| Compound | System | Theory | Energy of mixing from In3GaSe4 and In3GaTe4 as such sheets [meV/atom] |
|---|---|---|---|
| Ga1 In3 Se1 Te3 | free-standing 2D crystal | r2SCAN | 24.52 |